Computed values

Ba2Mg3Ge4 in C2/m | r2SCAN meta-GGA | C11: 78.6 GPa | C12: 25.3 GPa | C13: 25.1 GPa | C22: 102 GPa | C23: 20.9 GPa | C33: 104 GPa
Zr12ZnIn3 in P4/mmm | r2SCAN meta-GGA | C11: 145 GPa | C12: 76.5 GPa | C13: 76.0 GPa | C33: 144 GPa | C44: 69.6 GPa | C66: 71.9 GPa
Ba6N3HCl2 in P-3m1 | r2SCAN+rVV10 | avg. on-site spring constant k of Ba: 75 N/m | avg. on-site spring constant k of N: 54 N/m | avg. on-site spring constant k of H: 21 N/m | avg. on-site spring constant k of Cl: 37 N/m
K2AuP in Cmcm | HSE06 with spin–orbit coupling | conductivity-to-relaxation-time ratio (undoped, a direction, 900 K): 0.00076 ×10¹⁸ per Ω m s | intrinsic σ/τ along b at 900 K: 0.00081 ×10¹⁸ per Ω m s | intrinsic σ/τ along c at 900 K: 0.0044 ×10¹⁸ per Ω m s
MgPtAl2 in Cmcm | r2SCAN meta-GGA | C11: 165 GPa | C12: 65.4 GPa | C13: 97.9 GPa | C22: 177 GPa | C23: 66.1 GPa | C33: 151 GPa
Fe3Ni in P2/m | r2SCAN meta-GGA | μ_0M_s: 2.29 T | spin polarization at E_F: -55 %
(110) colusite Cu13Ge3MoS16 surface, terminated by half a plane of Cu3GeS4 over Cu3GeS4 and Cu4MoS4 | r2SCAN meta-GGA | E_vac − E_F: 5.38 eV
La5YSe6 in C2/m | r2SCAN+rVV10 | formation energy from the elements: -2.23 eV/atom